DFT results

We ran DFT-r2SCAN on InAuCa4N2 [Amm2] and found that its conventional cell volume (16 atoms) is 335.2 Å³ and its volume per atom is 20.95 Å³.